Computed values

formula & symmetry & method & result \\
\hline
Hg8STe7 & Pmmm & optB88-vdW & unit-cell volume 450.8 Å³; number of formula units Z 1; volume per atom 28.18 Å³ \\
NbPt2 & I4/mmm & PBEsol & unit-cell volume (Z = 2) 95.52 Å³ \\
Na2MnCl4 & P42/mmc & r2SCAN+U & unit-cell volume 672.0 Å³; number of formula units Z 4 \\
FeNi2Te4 & C2/m & N12 & unit-cell volume 262.8 Å³; number of atoms in the cell 14 \\
RuPdAl2 & P4/mmm & LDA & unit-cell volume (Z = 1) 53.16 Å³; volume per atom 13.29 Å³ \\
Ir3Al5 & P6_3/mcm & r2SCAN & unit-cell volume (16 atoms) 237.8 Å³ \\
Cs2LiBiF6 & Fm-3m & r2SCAN & unit-cell volume 705.2 Å³; number of formula units Z 4 \\
RuCo2PtSi8 & R3m & PET-OMat-S (machine-learned potential) & unit-cell volume (hexagonal axes, Z = 3) 515.0 Å³ \\
Co2PdFe9 & P4/mmm & SevenNet-l3i5 (machine-learned potential) & unit-cell volume (Z = 1) 143.9 Å³; volume per atom 12.00 Å³ \\
Pd2CuSn & Pmma & PBEsol & unit-cell volume 241.8 Å³; number of atoms in the cell 16 \\
Pb2SeTe & R-3m & PBEsol & unit-cell volume (hexagonal axes, 12 atoms) 367.8 Å³ \\
FeCr2Se4 & C2/m & r2SCAN & unit-cell volume (14 atoms) 272.0 Å³ \\